Computed values

compound  space group  functional  average distance from As to its 6 nearest neighbors [Å]  average distance from P to its 6 nearest neighbors [Å]
Sc6AsP2S3  C2/m  r2SCAN meta-GGA  2.665  2.607